Simulation summary

Task: estimate the r²SCAN+SOC result for tetragonal MnTe (I-4m2, No. 119).
Answer: largest spin moment on one atom 4.262 μB and largest orbital moment on one atom, in size 0.023 μB
Experiment gives MnTe (NiAs type, P63/mmc) an ordered moment of 5 μB (for Mn).

Task: estimate the DFT-PBEsol result for tetragonal CoO6ReSr2 (I4/m, No. 87).
Answer: largest spin moment on one atom 2.324 μB

Task: estimate the DFT-PBEsol result for tetragonal F4Rb2V (I4/mmm, No. 139).
Answer: largest spin moment on one atom 2.320 μB

Q: What does PBE+U give for triclinic B2Cr2K2O7 (P1, No. 1)?
A: The largest spin moment on one atom is 3.000 μB.

Task: estimate the PBEsol+SOC result for tetragonal Mg4O5V (I4/m, No. 87) (up-up-down spin configuration).
Answer: largest spin moment on one atom 2.510 μB, largest orbital moment on one atom, in size 0.031 μB and energy relative to the parallel start -63.60 meV per V atom

Task: estimate the DFT-PBEsol result for orthorhombic B4CoO7 (Cmcm, No. 63) (alternating spin-up and spin-down (001) planes).
Answer: largest spin moment on one atom 2.477 μB and energy relative to the ferromagnetic start -2.73 meV per Co atom

Q: What does DFT (r2SCAN) give for orthorhombic Cs2FI3V (Immm, No. 71) (+3% strain applied along the [010] axis)?
A: The largest spin moment on one atom is 2.452 μB, the energy relative to the unstrained cell is 3.639 meV/atom and the uniaxial stress, positive in tension is 1.008 GPa.

Q: What does DFT (LDA) give for rhombohedral B2CrGaO6 (R-3, No. 148) (up-up-down spin configuration)?
A: The largest spin moment on one atom is 2.665 μB and the energy relative to the parallel start is 0.281 meV per Cr atom.